{"compound": "LaIrSiP", "space_group": "P4/nmm", "method": "r2SCAN", "interband ε2 (0.5 eV)": 2.4, "interband ε2 (0.75 eV)": 1.9, "interband ε2 (1 eV)": 4.6, "interband ε2 (1.25 eV)": 7.9, "interband ε2 (1.5 eV)": 9.5, "interband ε2 (2 eV)": 9.0}